Simulation summary

epsilon-iron sesquioxide / r2SCAN+U / distance between the nearest iron and oxygen atoms 1.87 Å
ordered In0.8Ga0.2 in P4/nbm / DFT-r2SCAN / distance between the nearest indium and gallium atoms 2.91 Å
BaPbSn2Te4 in P2/m / r2SCAN+rVV10 / distance between the nearest tin and tellurium atoms 3.16 Å / distance between the nearest lead and tellurium atoms 3.32 Å / distance between the nearest barium and tellurium atoms 3.40 Å
HfZrC2 in R-3m / DFT-r2SCAN / distance between the nearest hafnium and carbon atoms 2.33 Å / distance between the nearest zirconium and carbon atoms 2.35 Å
V4C2AsP in P-6m2 / DFT-r2SCAN / distance between the nearest vanadium and carbon atoms 2.05 Å / distance between the nearest vanadium and phosphorus atoms 2.41 Å / distance between the nearest vanadium and arsenic atoms 2.53 Å
La7CoAu2 in C2/c / DFT-r2SCAN / distance between the nearest lanthanum and cobalt atoms 2.48 Å / distance between the nearest lanthanum and gold atoms 3.04 Å
ordered Rb0.5Li0.5LuO2 in Cmcm / DFT-r2SCAN / distance between the nearest lithium and oxygen atoms 1.90 Å / distance between the nearest lutetium and oxygen atoms 2.19 Å / distance between the nearest rubidium and oxygen atoms 2.85 Å
Rb2NbBr2Cl4 in I4/mmm / r2SCAN+rVV10 / distance between the nearest niobium and chlorine atoms 2.41 Å / distance between the nearest niobium and bromine atoms 2.60 Å / distance between the nearest rubidium and bromine atoms 3.55 Å
RbTlBeF4 in P2_1/m / DFT-r2SCAN / distance between the nearest beryllium and fluorine atoms 1.54 Å / distance between the nearest thallium and fluorine atoms 2.72 Å / distance between the nearest rubidium and fluorine atoms 2.78 Å
C15H18N2 in P-1 / r2SCAN+rVV10 / distance between the nearest hydrogen and nitrogen atoms 1.03 Å / distance between the nearest carbon and hydrogen atoms 1.08 Å / distance between the nearest carbon and nitrogen atoms 1.34 Å / C–C nearest-neighbor distance 1.38 Å
Y2Co14Ga3 in R3m / DFT-r2SCAN / Co–Co nearest-neighbor distance 2.31 Å / distance between the nearest cobalt and gallium atoms 2.47 Å / distance between the nearest yttrium and cobalt atoms 2.93 Å
TlGa3Cl8 in C2/m / r2SCAN+rVV10 / distance between the nearest gallium and chlorine atoms 2.17 Å / distance between the nearest thallium and chlorine atoms 3.22 Å